First-principles data

Within DFT-PBE, orthorhombic aluminium tungstate is found to have a single-crystal elastic constant C33 of 136 GPa, a single-crystal elastic constant C44 of 48.8 GPa and a single-crystal elastic constant C66 of 35.2 GPa. Si21.5Al8.4B8.4O48N13.6 glass was studied in r²SCAN+rVV10 (remark: a learned potential made the glass), where its longitudinal sound speed cL equals 6.87 km s⁻¹ and its vT equals 3.94 km s⁻¹. ZnAg6Mg5 (space group Immm, orthorhombic) was studied in DFT-r2SCAN (remark: metallic, and in good metals electrons carry most of the heat), where its B/G equals 2.35, its longitudinal acoustic velocity equals 4.21 km s⁻¹, its transverse speed of sound equals 2.19 km s⁻¹, its Debye velocity equals 2.45 km s⁻¹, its Debye characteristic temperature equals 281 K and its κ_min equals 0.71 W m⁻¹ K⁻¹. Within DFT-r2SCAN, Y3Se2S (space group Immm, orthorhombic) is found to have a free-carrier plasma energy without interband screening of 5.24 eV, a minimum unscreened plasma energy over polarizations of 3.54 eV, a lowest plasmon energy of 2.79 eV, an energy width of the transparent range above the plasmon of 0.00 eV, a localized surface plasmon resonance quality factor −ε1/ε2 at 633 nm of 1.8 and a solar absorptance αs (opaque) of 32 %. Within r²SCAN+U, LaMn7O12 (space group C2/m) is found to have an average partial charge on lanthanum by Bader partitioning of 2.16 e, an average partial charge on manganese by Bader partitioning of 1.81 e and an average partial charge on oxygen by Bader partitioning of -1.23 e. Within DFT-r2SCAN, K3Na6As2P (space group Immm) is found to have a lowest ω_opt(Γ) (< 0 if imaginary) of 55.88 cm-1. Within DFT-r2SCAN, Ru3BaO12 (space group R3c, rhombohedral) is found to have a d ln M/d ln V of 0.05 and an incompressibility K of 10.9 GPa. Within DFT-r2SCAN, BiZn6Ag6 (space group Immm, orthorhombic) is found to have a Bi 6p electron count per atom (filled states) of 3.9 and a centroid of the occupied Bi 6p PDOS (EF = 0) of -3.14 eV. Holes in the valence band of ZrZnBa2S5 (space group Cmc21, orthorhombic) was studied in HSE06+SOC, where its maximum PF/τ at 300 K equals 7.2 ×10¹⁰ W/(m K² s) and its maximum PF/τ at 900 K equals 22 ×10¹⁰ W/(m K² s). Within DFT-r2SCAN, SnSc2LiO (space group P4/mmm, tetragonal) is found to have an atomic volume of 16.2 Å3/atom. Within r²SCAN shifted to the HSE06 gap, KYHP3O10 (space group P-1) is found to have a long-wavelength refractive index of 1.60, an optical permittivity ε_opt of 2.55, a refractive index at a wavelength of 589 nm of 1.61, a long-wavelength refractive-index anisotropy of 0.021, a birefringence at 589 nm of 0.022 and a νd of 78. Within DFT-HSE06, Ni6PtPd3 (space group Cm, monoclinic) (Cm order with 41% unlike pairs) (remark: doubtful: it includes the strain energy of another functional's geometry) is found to have a ΔE relative to the Pm ordered structure (54% unlike pairs) of -10.90 meV atom⁻¹. VMnFe2 (space group P4/mmm) was studied in DFT-r2SCAN, where its vanadium electric field gradient (Vzz) equals 2.30 ×10²¹ V/m², its EFG asymmetry parameter η at the V site equals 0.00, its magnitude of CQ(V) equals 2.90 MHz, its highest pure quadrupole resonance frequency of vanadium equals 0.621 MHz, its manganese electric field gradient (Vzz) equals -1.25 ×10²¹ V/m² and its EFG asymmetry parameter η at the Mn site equals 0.00. Within DFT-r2SCAN, a copper-for-gold substitution in In4AuPd5 (space group P4/mmm, tetragonal) (1 in 4) is found to have a substitution energy of 0.24 eV. Within DFT-r2SCAN, AuPd2Ac2 (space group Cmmm, orthorhombic) is found to have a DOS at EF of 0.60 per eV per atom. CuAg6F8 (space group C2/m, monoclinic) was studied in r²SCAN+U, where its energy above the convex hull equals 46 meV atom⁻¹ and its volumetric mass density equals 6.72 g/cm³. cubic CoSi(100) on top of tetragonal InGaAs2(100) [zincblende (110)] was studied in r²SCAN+rVV10 with HSE06 band edges (remark: this method failed a lab check: a barrier's change between two metals on one substrate), where its n-SBH equals -0.03 eV and its p-SBH equals 0.58 eV. K4W2O6S2·3H2O (space group C2/c) was studied in DFT-r2SCAN, where its average electron effective mass equals 4.80 m₀. Within r²SCAN with HSE06 band edges, Li on Sr's site in Sr3Ge2B6O16 (space group P-1) (site 1a at 0 0 0) (remark: further charges may be stable) is found to have an unpaired-electron count n_unp at a net charge of 0 of 1 and an unpaired-electron count n_unp at a net charge of -1 of 0.00. RuBaO4 (space group P21/c, monoclinic) was studied in DFT-r2SCAN, where its rms vibrational amplitude of barium along a single axis at T = 298 K equals 0.112 Å, its rms vibrational amplitude of ruthenium along a single axis at T = 298 K equals 0.109 Å and its rms vibrational amplitude of oxygen along a single axis at T = 298 K equals 0.155 Å. Within r²SCAN+rVV10, PuAcTl2S4 (space group P2/m, monoclinic) is found to have an atomic volume of 28.9 Å3/atom. NiF3 (space group P2/m) was studied in r²SCAN+U+rVV10 shifted to the HSE06 gap, where its threshold energy for direct absorption of 1 per micrometer equals 5.32 eV, its calculated absorption onset energy minus bandgap equals 0.38 eV, its threshold energy for direct absorption of 10 per micrometer equals 7.56 eV, its direct contribution to the absorption coefficient at 589 nm equals 0.00 per μm and its ideal solar conversion efficiency of a 0.5 micron thick PV cell without phonon-assisted absorption equals 0.0 %. PdNi6Ti (space group P4/mmm, tetragonal) was studied in DFT-r2SCAN, where its μ0M equals 0.25 T and its electron spin polarisation at εF equals -65 %. The 193Ir Mössbauer spectrum of IrI2Br (space group C2/m) was studied in r²SCAN+rVV10, where its Ir isomer shift relative to Ir metal equals -1.53 mm/s.